crystal & space group & system & method & longest V bond length in the first coordination shell [Å] & ΔV/V0 [%] \\
\hline
Hf2ZrVN4 & Pmmm & at 3 GPa & r2SCAN & 2.235 & -1.119 \\